First-principles data

When MgCuO2 (magnesium copper oxide) (P4/mmm) is calculated with PBEsol+D4, the volume of the conventional unit cell is 39.32 Å³, the number of formula units Z is 1 and the volume per atom is 9.831 Å³.

When Al4GaSb4As (Imm2) is calculated with r2SCAN, the unit-cell volume is 558.9 Å³ and the number of formula units Z is 2.

We ran PBE+D3(BJ) on cadmium telluride (P6_3/mmc) and found that its unit cell volume is 109.7 Å³ and its number of formula units Z is 2.

We ran PBE on SnGe7 (Pmm2) and found that its cell volume V (16 atoms) is 411.3 Å³.

When Na2AgRuF8 (sodium silver ruthenium fluoride) (Cmmm) is calculated with r2SCAN, the unit cell volume (Z = 2) is 342.2 Å³.

When BaAu3B2 (barium gold boride) (P6/mmm) is calculated with r2SCAN, the volume of the conventional unit cell is 100.8 Å³ and the number of atoms in the cell is 6.

When Zn2SiTe4 (I-4) is calculated with r2SCAN+rVV10, the cell volume V is 408.7 Å³, the number of atoms in the cell is 14 and the volume per atom is 29.19 Å³.

We ran PET-OMAD-S (machine-learned potential) on B3Al4As6Bi (Imm2) and found that its volume of the unit cell is 549.3 Å³, its number of formula units Z is 2 and its volume per atom is 19.62 Å³.

We ran PBE+U on Ba2SrCr2O6 (barium strontium chromium oxide) (I4/mmm) and found that its unit cell volume is 335.1 Å³ and its number of formula units Z is 2.

We ran r2SCAN on YPt2PbP (yttrium platinum lead phosphide) (P4/nmm) and found that its conventional cell volume (Z = 2) is 203.0 Å³.

We ran r2SCAN on Ca5Ge2As6 (Pbam) and found that its cell volume V (26 atoms) is 634.4 Å³.

We ran r2SCAN+U on CeLuPaO6 (cerium lutetium protactinium oxide) (Imm2) and found that its unit cell volume (Z = 2) is 231.3 Å³.

We ran r2SCAN+rVV10 on PtGa2Br8 (platinum gallium bromide) (C2/m) and found that its volume of the unit cell is 685.5 Å³ and its number of atoms in the cell is 22.

We ran MACE-MPA-0 (machine-learned potential) on cubic lithium antimonide and found that its unit-cell volume is 282.2 Å³ and its number of formula units Z is 4.

We ran r2SCAN on CaRh3Ge2 (Imma) and found that its volume of the unit cell (Z = 4) is 406.3 Å³ and its volume per atom is 16.93 Å³.

We ran SevenNet-l3i5 (machine-learned potential) on ordered In0.5Al0.5P0.5As0.5 (P3m1) and found that its unit cell volume (4 atoms) is 100.4 Å³.

We ran r2SCAN on Fe3Ge (Pmmn) and found that its cell volume V is 98.64 Å³ and its number of atoms in the cell is 8.

When the Y-Co-Zn compound YCoZn4 (Pmma) is calculated with r2SCAN, the cell volume V (12 atoms) is 194.6 Å³.

When chalcopyrite AgAlSe2 (I-42d) is calculated with vdW-DF-cx, the cell volume V (Z = 4) is 398.4 Å³.

We ran TM on PbMgSn2Se4 (lead magnesium tin selenide) (Cmmm) and found that its volume of the unit cell is 406.4 Å³, its number of atoms in the cell is 16 and its volume per atom is 25.40 Å³.

When ZrV3C4 (Pm-3m) is calculated with HISS+SOC, the unit cell volume (Z = 1) is 77.25 Å³.

When TiV2MoO6 (titanium vanadium molybdenum oxide) (R3) is calculated with PBEsol, the cell volume V (hexagonal axes, 30 atoms) is 297.1 Å³.

We ran r2SCAN+rVV10 on indium(III) telluride (Cc) and found that its volume of the conventional unit cell (20 atoms) is 722.8 Å³ and its volume per atom is 36.14 Å³.

We ran PET-OMat-S (machine-learned potential) on Mg2Rh2Si (magnesium rhodium silicide) (P4/mbm) and found that its cell volume V (Z = 2) is 162.7 Å³.